Crystal  Space group  Functional  Remark  Result
ZrAl3-type Pd3Tl  -  r2SCAN + spin-orbit coupling  The undoped crystal's own electrons and holes change the coefficient by 10 μV/K or more up to 10²¹ per cm³ at 300 K, up to 10²¹ at 600 K and up to 10²¹ at 900 K, and the second set's often at heavier doping and lower temperature too. Those values, of which some even have their sign reversed, hang on the overlap, and on giving electrons and holes the same relaxation time  S_undoped(300 K) 6 μV K⁻¹; S_undoped(600 K) 3 μV K⁻¹; S_undoped(900 K) -12 μV K⁻¹
TiP-type HfAs  -  HSE06 + spin-orbit coupling  -  Sa (undoped, 300 K) -18 μV K⁻¹; Sa (undoped, 600 K) -23 μV K⁻¹; Sa (undoped, 900 K) -22 μV K⁻¹; intrinsic Seebeck coefficient along the c axis at room temperature -35 μV K⁻¹; intrinsic Seebeck coefficient along the c axis at 600 K -50 μV K⁻¹; intrinsic Seebeck coefficient along the c axis at 900 K -58 μV K⁻¹
TlGaSe2  I4/mcm  r2SCAN + spin-orbit coupling  The undoped crystal's own electrons and holes change the coefficient by 10 μV/K or more up to 10¹⁸ per cm³ at 600 K and up to 10¹⁹ at 900 K, and the second set's often at heavier doping and lower temperature too. Those values hang on the gap, and on giving electrons and holes the same relaxation time. r2SCAN usually makes a gap too narrow. HSE06 gives these bands a gap of 0.73 eV  S_undoped(300 K) -164 μV K⁻¹; S_undoped(600 K) -97 μV K⁻¹; S_undoped(900 K) -92 μV K⁻¹
B20 PtGa  -  HSE06 + spin-orbit coupling  -  S_undoped(300 K) 19 μV K⁻¹; S_undoped(600 K) 31 μV K⁻¹; S_undoped(900 K) 38 μV K⁻¹
full-Heusler Ba2AuSb  -  r2SCAN + spin-orbit coupling  The undoped crystal's own electrons and holes change the coefficient by 10 μV/K or more up to 10¹⁹ per cm³ at 900 K, and the second set's often at heavier doping and lower temperature too. Those values hang on the gap, and on giving electrons and holes the same relaxation time. r2SCAN usually makes a gap too narrow. HSE06 gives these bands a gap of 0.90 eV  S_undoped(600 K) -134 μV K⁻¹; S_undoped(900 K) -53 μV K⁻¹
ordered Cd0.875Zn0.125Te  F-43m  r2SCAN + spin-orbit coupling  The undoped crystal's own electrons and holes change the coefficient by 10 μV/K or more up to 10¹⁸ per cm³ at 900 K, and the second set's often at heavier doping and lower temperature too. Those values hang on the gap, and on giving electrons and holes the same relaxation time. r2SCAN usually makes a gap too narrow. HSE06 gives these bands a gap of 1.32 eV  S_undoped(600 K) -559 μV K⁻¹; S_undoped(900 K) -365 μV K⁻¹
Na2MgPb  P63/mmc  r2SCAN + spin-orbit coupling  The undoped crystal's own electrons and holes change the coefficient by 10 μV/K or more up to 10²⁰ per cm³ at 300 K, up to 10²⁰ at 600 K and up to 10²⁰ at 900 K, and the second set's often at heavier doping and lower temperature too. Those values, of which some even have their sign reversed, hang on the overlap, and on giving electrons and holes the same relaxation time. r2SCAN can close a real gap. HSE06 gives these bands no gap  Sa (undoped, 300 K) 8 μV K⁻¹; Sa (undoped, 600 K) 8 μV K⁻¹; Sa (undoped, 900 K) -2 μV K⁻¹; intrinsic Seebeck coefficient along the c axis at room temperature -57 μV K⁻¹; intrinsic Seebeck coefficient along the c axis at 600 K -112 μV K⁻¹; intrinsic Seebeck coefficient along the c axis at 900 K -161 μV K⁻¹
Ca2GaGeP  P2_1/m  r2SCAN + spin-orbit coupling  The undoped crystal's own electrons and holes change the coefficient by 10 μV/K or more up to 10¹⁹ per cm³ at 300 K, up to 10¹⁹ at 600 K and up to 10²⁰ at 900 K, and the second set's often at heavier doping and lower temperature too. Those values hang on the gap, and on giving electrons and holes the same relaxation time. r2SCAN usually makes a gap too narrow. HSE06 gives these bands a gap of 0.34 eV  thermopower S at 600 K (undoped, direction of third-highest electrical conductivity) 10 μV K⁻¹; thermopower S at 900 K (undoped, direction of third-highest electrical conductivity) 19 μV K⁻¹
Ba2ZnBiSb  Cmc21  r2SCAN + spin-orbit coupling  The undoped crystal's own electrons and holes change the coefficient by 10 μV/K or more up to 10¹⁸ per cm³ at 300 K, up to 10¹⁹ at 600 K and up to 10¹⁹ at 900 K, and the second set's often at heavier doping and lower temperature too. Those values, of which some even have their sign reversed, hang on the gap, and on giving electrons and holes the same relaxation time. r2SCAN usually makes a gap too narrow. HSE06 gives these bands a gap of 0.25 eV  S_undoped(300 K) -79 μV K⁻¹; S_undoped(600 K) -38 μV K⁻¹; S_undoped(900 K) -23 μV K⁻¹
Ca4In2N  I41/amd  HSE06 + spin-orbit coupling  -  Sa (undoped, 300 K) 6 μV K⁻¹; Sa (undoped, 600 K) 15 μV K⁻¹; Sa (undoped, 900 K) 22 μV K⁻¹; intrinsic Seebeck coefficient along the c axis at 900 K 18 μV K⁻¹
BaLaAuTeSe2  Cmcm  r2SCAN + spin-orbit coupling  -  S_undoped(900 K) 0 μV K⁻¹
LaMgGa  P-62m  r2SCAN + spin-orbit coupling  The undoped crystal's own electrons and holes change the coefficient by 10 μV/K or more up to 10²⁰ per cm³ at 300 K, up to 10²¹ at 600 K and up to 10²¹ at 900 K, and the second set's often at heavier doping and lower temperature too. Those values, of which some even have their sign reversed, hang on the overlap, and on giving electrons and holes the same relaxation time. r2SCAN can close a real gap. HSE06 gives these bands no gap  S_undoped(300 K) -25 μV K⁻¹; S_undoped(600 K) -19 μV K⁻¹; S_undoped(900 K) -9 μV K⁻¹
BeGeAsP  I2_12_12_1  r2SCAN + spin-orbit coupling  The undoped crystal's own electrons and holes change the coefficient by 10 μV/K or more up to 10¹⁸ per cm³ at 900 K, and the second set's often at heavier doping and lower temperature too. Those values hang on the gap, and on giving electrons and holes the same relaxation time. r2SCAN usually makes a gap too narrow. HSE06 gives these bands a gap of 1.32 eV  Sa (undoped, 600 K) -23 μV K⁻¹; Sa (undoped, 900 K) 6 μV K⁻¹; undoped b-axis Seebeck coefficient at 600 K 6 μV K⁻¹; undoped b-axis Seebeck coefficient at 900 K 30 μV K⁻¹; intrinsic Seebeck coefficient along the c axis at 600 K 290 μV K⁻¹; intrinsic Seebeck coefficient along the c axis at 900 K 209 μV K⁻¹
BaAuSe3  P2_1/m  r2SCAN + spin-orbit coupling  The undoped crystal's own electrons and holes change the coefficient by 10 μV/K or more up to 10²¹ per cm³ at 300 K, up to 10²¹ at 600 K and up to 10²¹ at 900 K, and the second set's often at heavier doping and lower temperature too. Those values, of which some even have their sign reversed, hang on the overlap, and on giving electrons and holes the same relaxation time. r2SCAN can close a real gap. HSE06 gives these bands no gap  thermopower S at room temperature (undoped, direction of third-highest electrical conductivity) 8 μV K⁻¹; thermopower S at 600 K (undoped, direction of third-highest electrical conductivity) 16 μV K⁻¹; thermopower S at 900 K (undoped, direction of third-highest electrical conductivity) 22 μV K⁻¹
Al6C3N2  R-3m  HSE06 + spin-orbit coupling  -  Sa (undoped, 300 K) -485 μV K⁻¹; Sa (undoped, 600 K) -256 μV K⁻¹; Sa (undoped, 900 K) -182 μV K⁻¹; intrinsic Seebeck coefficient along the c axis at room temperature -680 μV K⁻¹; intrinsic Seebeck coefficient along the c axis at 600 K -405 μV K⁻¹; intrinsic Seebeck coefficient along the c axis at 900 K -303 μV K⁻¹
Cu2ZnSnTe2Se2  Fmm2  r2SCAN + spin-orbit coupling  The undoped crystal's own electrons and holes change the coefficient by 10 μV/K or more up to 10²⁰ per cm³ at 300 K, up to 10²⁰ at 600 K and up to 10²¹ at 900 K, and the second set's often at heavier doping and lower temperature too. Those values hang on the overlap, and on giving electrons and holes the same relaxation time. r2SCAN can close a real gap. HSE06 gives these bands a gap of 0.19 eV  S_undoped(300 K) 16 μV K⁻¹; S_undoped(600 K) 12 μV K⁻¹; S_undoped(900 K) 8 μV K⁻¹